formula  symmetry  case  method  remark  result
CaNi2Sn2  C2/m  -  r²SCAN  -  elastic tensor component C11 110 GPa; elastic tensor component C12 39.9 GPa; elastic tensor component C13 79.8 GPa; elastic tensor component C22 113 GPa; elastic tensor component C23 71.1 GPa; elastic tensor component C33 93.7 GPa
Y3Mg3Pd2Pt  P-62m  -  r²SCAN  -  plasma frequency 3.31 eV; r.m.s. Fermi speed 3.37 ×10⁵ m/s; ρ_0λ product 17.0 ×10⁻¹⁶ Ω m²; lowest Drude plasma frequency 2.68 eV; Drude plasma energy (maximum over directions) 4.31 eV; ρλ along the most favorable axis 10.0 ×10⁻¹⁶ Ω m²
InWOF2  P4/mmm  -  r2SCAN+U  -  B_0 114 GPa
HgCd3S4  P-43m  S vacancy defect (Vac(S)), at the allowed chemical potentials that minimize its formation energy  r2SCAN+rVV10 with HSE06 band edges  -  formation energy with the Fermi level at midgap 1.69 eV
MnGa(001) [P4/mmm] deposited on NaMgAs(001) [P4/nmm]  -  -  r2SCAN+rVV10  -  shortest interatomic distance across the interface 2.94 angstrom
FePt5Sb  P4/mmm  -  r²SCAN  -  g(E_F) 0.31 per eV per atom
Ba8AgN2  C2/m  (010) surface, ending in 2 Ba over Ba4AgN2  r2SCAN+rVV10  -  work function 2.35 eV
ZrSc3In2Al2  I4mm  -  TPSS  -  mean density of states in a window of roughly ±0.4 eV centred on E_F 0.829 states/eV per atom
zinc phosphorus trisulfide  R-3  calculated at 300 K  r2SCAN+rVV10  -  a-axis lattice thermal conductivity 1.6 W/(m·K); phonon thermal conductivity along b 1.6 W/(m·K); phonon thermal conductivity parallel to c 1.2 W/(m·K)
Na4Mn3PaSe8  R-3m  -  HSE06  -  computed energy gap for one spin direction 2.78 eV
NiAl2Se4  C2/m  lattice fixed to that of NiCo2Se4  LDA  -  mean density of states in a window of roughly ±0.2 eV centred on E_F 0.391 states/eV per atom
CaYZn2  P4/mmm  -  r²SCAN  -  Im ε_inter at ħω = 0.5 eV 84; Im ε_inter at ħω = 0.75 eV 39; Im ε_inter at ħω = 1 eV 19; Im ε_inter at ħω = 1.25 eV 12; Im ε_inter at ħω = 1.5 eV 10; Im ε_inter at ħω = 2 eV 13
amorphous Si0.64H0.25C0.11 (2.160 g/cm3)  -  -  r2SCAN with HSE06's shift  a learned potential made the glass; this method failed a lab check: refractive index  n(633 nm) 3.636
CsLuP2Se7  C2  -  r2SCAN+rVV10  -  computed VBM–CBM gap 1.61 eV
MgMn2Te4  Fd-3m  -  HSE06  -  computed energy gap for one spin direction 1.75 eV
Ca2SnSe4  Cmmm  -  r2SCAN+rVV10 shifted to the HSE06 gap  -  n_∞ 2.51; ε_∞ 6.28; refractive index n (λ = 589 nm) 2.69; birefringence Δn at long wavelengths 0.125; birefringence (λ = 589 nm) 0.198; E_onset (direct absorption, α = 1/μm) 1.41 eV